DFT results

* SrZr2Se4 (Cmcm): r2SCAN+rVV10 cell volume V (28 atoms) 685.7 Å³
* wurtzite gallium arsenide (P63mc): r2SCAN+rVV10 conventional cell volume (4 atoms) 89.99 Å³
* Hf2Ni3Cu3 (R32): MACE-MPA-0 (machine-learned potential) cell volume V (hexagonal axes, 24 atoms) 332.1 Å³
* Zr4FeRu3 (P4/mmm): DFT (r2SCAN) unit cell volume (Z = 1) 136.5 Å³, volume per atom 17.06 Å³
* Ti7Al13 (P4/mmm): DFT (r2SCAN) conventional cell volume 318.6 Å³, number of formula units Z 1, volume per atom 15.93 Å³
* Au6In5 (C2/m): SevenNet-l3i5 (machine-learned potential) (remark: doubtful: it relaxed to a cell whose proportions differ from the given one's by over 8%) unit cell volume (Z = 2) 488.1 Å³
* C4H18CaCl2O8 (C2/c): r2SCAN+rVV10 unit cell volume 1189 Å³, number of atoms in the cell 132, volume per atom 9.010 Å³
* TaNb (P4/mmm): DFT (PBE) unit cell volume 36.40 Å³, number of atoms in the cell 2
* Pb2RuSnO6 (I4/m): DFT (PBE) unit cell volume (20 atoms) 268.0 Å³
* LuCrB4 (Cmmm): DFT (PBEsol) unit-cell volume (Z = 4) 219.7 Å³
* FeAl2F9 (P-3m1): PET-OMat-S (machine-learned potential) conventional cell volume (Z = 1) 155.7 Å³
* MoWV8 (P-1): hybrid DFT (HSE06) unit cell volume 135.5 Å³, number of atoms in the cell 10
* Hg5SeTe4 (I4/mmm): rev-vdW-DF2 cell volume (20 atoms) 565.5 Å³
* Sr3B2N4 (Fd-3m): DFT (r2SCAN) unit cell volume 3577 Å³, number of formula units Z 24
* LuMgPtTl (F-43m): r2SCAN+rVV10 volume of the unit cell 309.8 Å³, number of atoms in the cell 16
* PdAu2Se (Cmcm): PET-OMAD-S (machine-learned potential) unit cell volume (16 atoms) 282.7 Å³
* Ba3ZrRu2O9 (P4/mmm): MACE-MPA-0 (machine-learned potential) unit cell volume (Z = 1) 212.1 Å³, volume per atom 14.14 Å³
* HfSnS2Se2 (Pm): MACE-MPA-0+D3(BJ) (machine-learned potential) unit-cell volume 143.0 Å³, number of atoms in the cell 6
* 9R copper: DFT (r2SCAN) cell volume (hexagonal axes) 103.3 Å³, number of atoms in the cell 9
* K2Y2B2P4O16(OH)2 (P-1): DFT (r2SCAN) unit cell volume (30 atoms) 384.0 Å³
* rock-salt CaS (Fm-3m): rev-vdW-DF2 unit cell volume (Z = 4) 183.5 Å³
* SnSi2 (I41/amd): r2SCAN+D3(BJ) unit-cell volume 234.6 Å³, number of formula units Z 4, volume per atom 19.55 Å³
* cubic strontium titanate (Pm-3m): rigid-ion Morse (force field) unit cell volume 60.36 Å³, number of atoms in the cell 5
* CaPd3B (P4mm): DFT (r2SCAN) cell volume V 77.83 Å³, number of atoms in the cell 5
* LaPd2VO6 (P42/mcm): DFT (r2SCAN) volume of the conventional unit cell (20 atoms) 258.2 Å³
* BiMnO3 (R3): DFT (PBE) (remark: not the ground state) conventional cell volume (hexagonal axes) 376.9 Å³, number of atoms in the cell 30
* ScGe2GaSe5 (P3m1): DFT (LDA) volume of the conventional unit cell 200.0 Å³, number of atoms in the cell 9
* Heusler ZrCo2Sn: DFT (PBEsol) unit cell volume 238.6 Å³, number of formula units Z 4
* LaPd (Cmcm): DFT (PBEsol) volume of the conventional unit cell 196.3 Å³, number of formula units Z 4, volume per atom 24.54 Å³
* PdAu2 (Immm): DFT (r2SCAN) volume of the conventional unit cell 99.54 Å³, number of atoms in the cell 6, volume per atom 16.59 Å³
* HgGe(PO4)2 (C2/m): DFT (r2SCAN) unit cell volume 301.0 Å³, number of atoms in the cell 24
* ZnSiO3 (zinc metasilicate) (Pnc2): DFT (r2SCAN) volume of the unit cell (20 atoms) 173.0 Å³, volume per atom 8.651 Å³